Computed values

r2SCAN + SOC predicts that Li2AuTl [#216] (remark: The undoped crystal's own electrons and holes change the coefficient by 10 μV/K or more up to 10²¹ per cm³ at 300 K, up to 10²¹ at 600 K and up to 10²¹ at 900 K, and the second set's often at heavier doping and lower temperature too. Those values, of which some even have their sign reversed, hang on the overlap, and on giving electrons and holes the same relaxation time. r2SCAN can close a real gap. HSE06 gives these bands no gap) has an intrinsic carrier concentration n_i at T = 300 K of 9.9e+21 per cm³, an intrinsic carrier concentration n_i at T = 600 K of 9.9e+21 per cm³ and an intrinsic carrier concentration n_i at T = 900 K of 9.9e+21 per cm³.
optB88-vdW gives rock-salt TiN [Fm-3m] a single-crystal elastic constant C33 of 600 GPa, a single-crystal elastic constant C44 of 165 GPa and a single-crystal elastic constant C66 of 165 GPa. In experiments on it, the C44 is 163 GPa (cubic).
r2SCAN predicts that Ca2CoPt3Ge4 [#115] has a volume per atom of 18.2 Å3/atom.
r2SCAN gives ZrGeAs [#62] an unscreened intraband plasma energy of 3.48 eV, a minimum principal-axis bare plasma energy ħω_p,min of 2.32 eV, a lowest plasmon energy of 18.26 eV, a solar absorptance at zero transmittance of 51 %, a visible transmittance T_vis at a film thickness of 10 nm of 23 % and a hyperbolic bandwidth of 0.00 eV.
r2SCAN gives SnGe2O4 [#135] (temp. 600 K) a frequency at 50% cumulative lattice thermal conductivity for 100 nm grains of 53 cm-1 and a frequency at 90% cumulative lattice thermal conductivity for 100 nm grains of 190 cm-1.
PBEsol gives MnCo2Al [#123] (remark: doubtful: the average over energy may be far from the value at the Fermi level itself, and can even change the other way) an electronic density of states near the Fermi level (within about 0.4 eV) of 0.608 states/eV per atom.
r2SCAN+U predicts that BiNiSbO6 [P42nm] has a relative change in magnetic moment per unit volumetric strain, (dM/M)/(dV/V) of 0.00 and a modulus of hydrostatic compression of 172 GPa.
r2SCAN+D3(BJ) predicts that ZrSn2S2Se4 [Cm] (at 2 GPa) has a volume per atom of 23.8 Å3/atom.
HSE06 + SOC predicts that hole transport in thenardite-type Cd2SiO4 has a Seebeck coefficient at 900 K and a carrier concentration of 1e+18 cm⁻³ of 871 uV/K, a Seebeck coefficient at 900 K and a carrier concentration of 1e+19 cm⁻³ of 673 uV/K, a Seebeck coefficient at 900 K and a carrier concentration of 1e+20 cm⁻³ of 475 uV/K and a Seebeck coefficient at 900 K and a carrier concentration of 1e+21 cm⁻³ of 280 uV/K.
r2SCAN+rVV10 with HSE06 band edges gives a tungsten vacancy (VW) in W2MoSe6 [#187] (defect formation energy minimized over growth conditions) a formation energy at the VBM for charge state +1 of 3.49 eV, a formation energy at the VBM for charge state 0 of 3.45 eV, a formation energy at the VBM for charge state -1 of 4.10 eV, a formation energy at the VBM for charge state -2 of 5.05 eV and a formation energy at the VBM for charge state -4 of 7.16 eV.
r2SCAN predicts that Mg5Rh2Au [#55] has an average Bader charge of Mg of 1.53 e, an average Bader charge of Rh of -2.63 e and an average Bader charge of Au of -2.40 e.
r2SCAN+rVV10 gives fcc Rh(111) covered by trigonal Mg(OH)2(0001) (remark: this method missed its lab check) a cross-plane DC dielectric constant of the film of 4.05.
r2SCAN predicts that MgAu5Ge [P4/mmm] has a volume per atom of 18.3 Å3/atom.
HSE06 predicts that LiAl5S8 [F-43m] has a calculated lowest direct bandgap of 3.15 eV and a calculated band gap with SOC of 3.11 eV.
r2SCAN+rVV10 shifted to the HSE06 gap predicts that C11H13BrO [#4] has a n (λ = 589 nm, E at 46° to a) of 1.66, a n_b(589 nm) of 1.72 and a refractive index n for 589 nm light polarised at 30° to the c axis of 1.92.
r2SCAN predicts that SrTaF7 [#11] has a stiffness coefficient c46 of -5.0 GPa.
r2SCAN gives ZrRhAs [#216] a Frohlich constant for electrons of 0.256, an e⁻ polaron binding energy of 8.2 meV, an electron polaron effective mass of 0.41 m0, a hole Fröhlich coupling constant of 0.273, an E_b (hole polaron) of 8.8 meV and a hole effective mass including the polaron correction of 0.52 m0.
r2SCAN predicts that Ca3Ag2Al9 [#71] has a DOS(E_F) of 0.20 per eV per atom.
r2SCAN+rVV10 predicts that Re3Te4Br [#2] has an average Bader volume per Re atom of 15.7 Å^3, an average Bader volume per Te atom of 32.6 Å^3 and an average Bader volume per Br atom of 34.3 Å^3.
PBEsol gives K2IrO4 [C2/m] an electronic density of states near the Fermi level (within about 0.4 eV) of 0.485 states/eV per atom and a spin polarization around the Fermi energy of 46.46 %.
r2SCAN predicts that Rh3Pb2Se2 [#166] has a density of states at the Fermi energy including spin-orbit interaction of 0.43 per eV per atom.
r2SCAN gives AgAuTe [C2/m] (remark: doubtful: it relaxed to a cell whose proportions differ from the given one's by over 8%) a softest optical mode frequency at q = 0 (negative if unstable) of 11.26 cm-1.
Stillinger-Weber (force field) gives ordered Cd0.25Hg0.25Zn0.5S [#111] (applied [110]–[001] shear of +3.6%) a strain-induced change in total energy of 2.451 meV/atom and a shear stress τ of 1.027 GPa.
PBEsol predicts that YMgIn [#189] has an electrical resistivity due to phonon scattering at 300 K along the least resistive direction of 22.77 micro-ohm cm, a ρ_max/ρ_min over crystal directions of 2.83, a ρ_ph(77 K) from Ziman's resistivity formula of 7.19 micro-ohm cm, a temperature coefficient of resistivity (TCR) due to electron-phonon scattering at 300 K of 0.353 % per K, an electron mean free time in the Drude model at 300 K of 44.0 fs and a Drude plasma frequency ω_p from PBEsol of 1.67 eV.